Simulation summary

crystal	symmetry	system	functional	remark	result
hexagonal LuGaO3	P63cm, No. 185	-	r2SCAN	signs depend on the cell's orientation	electronic EO coefficient r33^el -0.22 pm/V; electronic EO coefficient r51^el 0.12 pm/V; electronic EO coefficient r13^el 0.12 pm/V
tetragonal Li2SrGeTe4	I-42m, No. 121	-	r2SCAN	-	optical permittivity ε_opt 6.75; min. optical phonon freq. (Γ point) 51 1/cm; frequency of the highest optical mode at the Γ point (LO–TO splitting included) 339 1/cm; wavenumber of the lowest infrared-active vibration 51 1/cm; Δn(0) 0
monoclinic C20H14O2S2	C2/c, No. 15	-	r2SCAN+rVV10 shifted to the HSE06 gap	-	RI at 589 nm (6° from the c axis) 1.68; principal refractive index at 589 nm (axis close to the bc-plane normal) 2.19; n (E ∥ b, λ = 589 nm) 2.44
orthorhombic Na2CuH3	Cmce, No. 64	sodium-on-copper antisite	HSE06	-	(+2/0) CTL above the VBM 0.51 eV; (+2/0) CTL below the CBM 3.13 eV; (0/-1) CTL above the VBM 3.53 eV; (0/-1) CTL below the CBM 0.11 eV
hexagonal CdS(11-20) covered by SnSb2Te4(0001)	-	-	r2SCAN+rVV10	-	ideal work of separation 0.232 J/m2; smallest cross-interface atomic separation 3.48 Å; interface dipole Δ -0.246 eV
rhombohedral Hf2ZrFe9	R-3m, No. 166	-	r2SCAN	-	g(E_F) 0.39 per eV per atom
orthorhombic Ti3GaB4	Pmmm, No. 47	-	r2SCAN	-	Ti 3d partial density of states at the Fermi level per eV per Ti atom 0.61; Ga 4s partial density of states at the Fermi level per eV per Ga atom 0.010; Ga 4p partial density of states at the Fermi level per eV per Ga atom 0.15; B 2p partial density of states at the Fermi level per eV per B atom 0.060
BaAuSe3	P21/m	holes	HSE06 + spin-orbit coupling	-	Seebeck coefficient at 300 K and a carrier concentration of 1e+18 cm⁻³ -2 uV/K; Seebeck coefficient at 300 K and a carrier concentration of 1e+19 cm⁻³ -2 uV/K; Seebeck coefficient at 300 K and a carrier concentration of 1e+20 cm⁻³ 2 uV/K; Seebeck coefficient at 300 K and a carrier concentration of 1e+21 cm⁻³ -3 uV/K
oP10-FeB4	-	-	r2SCAN	-	average on-site plus induced spin moment μ_s per Fe 0.19 μ_B
Sr4As2O(001) covered by ZrSiSe(001)	-	-	r2SCAN+rVV10	this method failed a lab check: work of separation	ideal work of separation 0.55 J/m2
cubic ordered BaHf0.5Zr0.5O3	Fm-3m, No. 225	-	r2SCAN	-	modulus of rigidity (G) 105 GPa; Young's modulus (Y) 260 GPa; negative ratio of transverse to axial strain 0.24; ρ_calc 7.22 g cm⁻³; incompressibility K 167 GPa; universal elastic anisotropy (A_U) 0.08
monoclinic La2ScInO6	P21/c, No. 14	-	r2SCAN	-	DOS effective mass m_d* of the conduction band 2.4 m₀; conduction band effective density of states N_c at 300 K 9.2e+19 cm^-3; energy separation between the two lowest conduction bands 0.03 eV; hole effective mass m_h* 1.4 m₀; hole DOS effective mass 1.3 m₀; N_v at 300 K 3.8e+19 cm^-3
tetragonal ordered BaZr0.5Ti0.5N2	P4mm, No. 99	-	HSE06 + spin-orbit coupling	-	thermoelectric power of the undoped crystal parallel to the a axis at 900 K -450 uV/K
triclinic V4O3F9	P1, No. 1	-	r2SCAN+U	-	single-crystal elastic constant C24 16.7 GPa; single-crystal elastic constant C25 -6.2 GPa; single-crystal elastic constant C26 0.5 GPa; single-crystal elastic constant C34 -2.2 GPa; single-crystal elastic constant C35 -8.0 GPa; single-crystal elastic constant C36 0.4 GPa
CaGe2O5(10-1)/ferroelectric orthorhombic ZrO2(100) heterojunction	-	-	r2SCAN+rVV10 with HSE06 band edges	-	VBO (film − the substrate) -0.392 eV; CBO (film − the substrate) -1.22 eV
cubic Fr2LiInCl6	Fm-3m, No. 225	neutral vacant chlorine site, pure-element reservoirs, 30-atom supercell	r2SCAN	-	formation energy E_f 2.99 eV